Calculated properties

CaFeAuP in P4/nmm by r2SCAN => maximum ρλ over the transport axes 52.5 ×10⁻¹⁶ Ω m²
Sc3Ir7B2 in Cmmm by r2SCAN => free-carrier plasma frequency 2.71 eV, root-mean-square Fermi velocity 2.97 ×10⁵ m/s, figure of merit ρ0λ 21.2 ×10⁻¹⁶ Ω m², lowest plasma frequency ωp 2.06 eV, largest intraband plasma frequency 3.11 eV, electrical resistivity times electron mean free path (ρ·λ) for transport along the best axis 17.2 ×10⁻¹⁶ Ω m²